When K2Mg2(SO4)3 in P213 is calculated with r2SCAN, quasi-harmonic to first order, at constant pressure, with the electrons' part, if any, the CP (r²SCAN, T = 300 K) is 321 J/(mol K).

We ran PBEsol on tetragonal lead titanate (PbTiO3) in P4mm, #99 (under 10 GPa) and found that its lowest Γ-point phonon frequency excluding acoustic modes (imaginary reported as negative) is 40.84 cm^-1, its direction-averaged CLTE at 300 K is 2.436 ppm/°C, its thermodynamic Grüneisen parameter γth at 300 K is 0.481, its Cp(300 K) is 100.60 J/(mol K) and its entropy at 298.15 K is 122.00 J/(mol K). Experiment gives PbTiO3 (macedonite, P4mm) at ambient pressure a heat capacity of 104.4 J/(mol K) (298.15 K) and a standard entropy of 111.9 J/(mol K) (298.15 K). Experiment gives PbTiO3 (perovskite, P4mm) at ambient pressure a linear thermal expansion coefficient of -6 10⁻⁶/K (ceramic).

When Ti2Ge2SbTe in P4mm, #99 is calculated with a learned potential, harmonic, on a structure that the potential relaxed and DFT didn't, the upper-to-lower edge frequency ratio of the lowest phonon band gap (machine-learning potential, 1 if no gap) is 1.06, the zero-point energy from a machine-learned potential is 32.2 meV atom⁻¹ and the MLIP vibrational entropy S_vib at 298 K is 192.0 J/(mol K).

When Bi2ZnPdO6 in P21/c, #14 is calculated with r2SCAN, harmonic, the edge wavenumber ratio ν_high/ν_low for the first gap in the r2SCAN lattice vibration spectrum (1 in the absence of a gap) is 1, the r2SCAN zero-point vibrational energy is 54.4 meV atom⁻¹ and the r2SCAN vibrational entropy at 298 K is 240 J/(mol K).

We ran r2SCAN, harmonic on SrZn2As2 in P-3m1 (element: Sr) and found that its edge wavenumber ratio ν_high/ν_low for the first gap in the r2SCAN lattice vibration spectrum (1 in the absence of a gap) is 1, its r2SCAN zero-point vibrational energy is 25.6 meV atom⁻¹, its r2SCAN vibrational entropy at 298 K is 187.5 J/(mol K), its Sr phonon band center from r2SCAN is 116 cm^-1, its ⟨F⟩_Sr (r²SCAN) is 76 N/m and its RMS displacement of Sr along one axis at 0 K (r2SCAN) is 0.0428 Å.

When ScTiMo2C4 in P-3m1 (at: M) is calculated with r2SCAN, harmonic, the edge wavenumber ratio ν_high/ν_low for the first gap in the r2SCAN lattice vibration spectrum (1 in the absence of a gap) is 1.2, the r2SCAN zero-point vibrational energy is 76.9 meV atom⁻¹, the r2SCAN vibrational entropy at 298 K is 120.8 J/(mol K) and the lowest phonon frequency at the M point (r2SCAN, negative if imaginary) is 171 cm^-1.

When Li3Mo2N4 in R-3m, #166 is calculated with PBEsol, harmonic, the ratio of upper to lower edge frequency of the lowest phonon band gap (PBEsol, 1 if no gap) is 1, the phonon zero-point energy (ZPE) with the PBEsol functional is 84.0 meV atom⁻¹ and the vibrational contribution to the entropy at T = 298 K from DFT-PBEsol is 113.4 J/(mol K).

When PmTmMg2 in Fm-3m is calculated with PBEsol, quasi-harmonic to first order, at constant pressure, with the electrons' part, if any, the isobaric heat capacity Cp at 300 K (PBEsol) is 100.0 J/(mol K).